Calculated properties

- LaPtGe2 in Cmcm: BEEF-vdW density of states within about 0.4 eV of the Fermi energy 0.408 states/eV per atom